| crystal | symmetry | case | theory | remark | result |
|---|---|---|---|---|---|
| VRhSn | F-43m | - | DFT-HSE06 | - | lowest q = 0 optical phonon frequency ν_opt (minus sign if imaginary) 205.2 1/cm |
| AlB3As4 | R3m | under 10 GPa pressure | PET-MAD-S 1.6 (machine-learned potential) | - | lowest q = 0 optical phonon frequency ν_opt (minus sign if imaginary) 66.10 1/cm |
| AgO2F6 | P-1 | at 1 GPa | r2SCAN+D3(BJ) | - | lowest q = 0 optical phonon frequency ν_opt (minus sign if imaginary) 87.66 1/cm |
| ordered Cs1.5Rb0.5CuP | Pm | biaxially strained by -3.6% in the (100) plane | DFT-r2SCAN | - | lowest q = 0 optical phonon frequency ν_opt (minus sign if imaginary) 41.34 1/cm |
| monocalcium aluminate | P21/m | - | DFT-PBEsol | - | lowest q = 0 optical phonon frequency ν_opt (minus sign if imaginary) 151.5 1/cm |
| ordered Al0.4In0.2Ga0.4As | Cm | biaxially strained by -1.2% in the (010) plane | DFT-PBEsol | - | lowest q = 0 optical phonon frequency ν_opt (minus sign if imaginary) 51.25 1/cm |
| Mg2Ga2Se3Te2 | P-3m1 | - | PET-OMAD-S+D3(BJ) (machine-learned potential) | - | lowest q = 0 optical phonon frequency ν_opt (minus sign if imaginary) 32.16 1/cm; directionally averaged lattice thermal conductivity κ_L at 300 K 3.608 W/(m K); basal-plane (⊥ c) lattice thermal conductivity at T = 300 K 4.566 W/(m K); κ_ph ∥ c at 300 K 1.692 W/(m K); mean κ_lat of the monoisotopic crystal at T = 300 K 3.696 W/(m K) |
| ordered PtSe1.5Te0.5 | P3m1 | under 0.5 GPa pressure | rVV10 | - | lowest q = 0 optical phonon frequency ν_opt (minus sign if imaginary) 35.44 1/cm |
| orthorhombic lanthanum lutetium oxide | - | +2% (001) biaxial strain, out-of-plane dimension fixed | DFT-PBEsol | - | lowest q = 0 optical phonon frequency ν_opt (minus sign if imaginary) 71.63 1/cm; average high-frequency dielectric constant 4.734; static refractive index n(0) averaged over directions 2.176 |
| In2MnCuF6 | Fm-3m | - | MACE-MPA-0 (machine-learned potential) | - | lowest q = 0 optical phonon frequency ν_opt (minus sign if imaginary) -62.90 1/cm |
| Co5Si | Cmmm | - | DFT-r2SCAN | doubtful | lowest q = 0 optical phonon frequency ν_opt (minus sign if imaginary) 182.4 1/cm |
| TiSnPtS6 | P3m1 | - | r2SCAN+D3(BJ) | - | lowest q = 0 optical phonon frequency ν_opt (minus sign if imaginary) 23.35 1/cm |